First-principles data

* Ag(001)–rock salt-type LiF(001) interface: r2SCAN+rVV10 interface spacing 2.86 Å
* monoclinic yttrium platinum silicide Y$_2$PtSi [#11]: r2SCAN Si-site V$_{zz}$ 0.95 ×10²¹ V/m², asymmetry parameter of the electric field gradient at Si 0.87
* orthorhombic hafnium niobium antimonide HfNb$_2$Sb [#63]: r2SCAN reflectance at 450 nm 52 %, reflectance at 550 nm 51 %, reflectance at 633 nm 54 %, reflectance at 650 nm 54 %
* orthorhombic TiSeS [#62]: r2SCAN+rVV10 crystallographic density D$_x$ 4.14 g/cm^3, E$_{hull}$ (compound itself excluded from the hull) 9 meV/atom, atomisation energy per atom 4.97 eV atom⁻¹, DOS at E$_F$ 0.08 per eV per atom
* Cd(H2PO3)2·H2O [P-1]: r2SCAN+rVV10 bulk modulus 37 GPa
* W0.119Mo0.881S2 [P63/mmc], random alloy: r2SCAN+rVV10 mixing enthalpy ΔH$_{mix}$ -0.7 meV/atom, regular-solution interaction parameter -0.019 eV per shared site, crystallographic density D$_x$ 5.22 g/cm^3, unit-cell volume increase over the Vegard value 0.0 %
* trigonal intermetallic AgCu$_3$Al$_2$ [#156]: r2SCAN mean atomic volume 13.8 A^3/atom
* tetragonal intermetallic Sr$_5$Zn$_3$ [#123]: r2SCAN phonon energy ħω below which 50% of the resistivity ρ(77 K) arises 9.0 meV